Within PBEsol+DMFT, NbS2 in R-3m (-1.2% (0001) biaxial strain) is found to have a calculated band-gap energy of 0.0 eV. Experimentally, unstrained NbS2 (phase not stated) has a band gap of 0 eV (a metal, no gap).